DFT results

We ran r²SCAN+rVV10 with HSE06 band edges on a V_S center in Cd4 S3 Se1 (R3m) (site 3a at 0 0 0.56, in the growth that favours it most) (remark: further charges may be stable) and found that its formation energy with Fermi level in mid gap is 1.36 eV. We ran r2SCAN meta-GGA on Ca2 Ge3 Pt5 (Ibam) and found that its interband ε2 (0.5 eV) is 87, its interband ε2 (0.75 eV) is 57, its interband ε2 (1 eV) is 33, its interband ε2 (1.25 eV) is 25, its interband ε2 (1.5 eV) is 20 and its interband ε2 (2 eV) is 15. We ran r2SCAN meta-GGA on Ce1 Ga1 Pd1 (Pnma) and found that its plasma frequency is 2.50 eV, its rms Fermi velocity is 2.84 ×10⁵ m/s, its resistivity times mean free path is 25.2 ×10⁻¹⁶ Ω m², its lowest plasma frequency is 2.33 eV, its highest plasma frequency is 2.69 eV and its resistivity times mean free path along best axis is 22.1 ×10⁻¹⁶ Ω m². When F8 Li3 Na3 Zn1 (R-3m) is calculated with r2SCAN meta-GGA, the electron density of states mass is 0.64 m_e, the effective density of conduction states at 300 K is 1.3e+19 per cm³, the distance to the next conduction band is 3.72 eV, the hole mass is 8.2 m_e, the hole density of states mass is 23 m_e and the effective density of valence states at 300 K is 2.8e+21 per cm³.